At the PBEsol+DMFT level, the (110) surface of Ir2Co2NiAl5 (space group P2/m) (5.3 Å film) shows an electronic heat capacity coefficient γ of 20.26 mJ/(mol K²).
At the PBEsol+DMFT level, LiRu2Nb (space group Fm-3m, no. 225) shows an electronic heat capacity coefficient γ of 9.292 mJ/(mol K²).
At the PBEsol+DMFT level, CuS (space group F-43m, no. 216) shows an electronic heat capacity coefficient γ of 3.894 mJ/(mol K²).
At the PBEsol+DMFT level, ZnIrFeHf (space group F-43m, no. 216) shows an electronic heat capacity coefficient γ of 31.516 mJ/(mol K²).